First-principles data

formula & theory & unit cell volume [Å³] & number of atoms in the cell \\
\hline
3C-Ag & DFT-LDA & 64.40 & 4 \\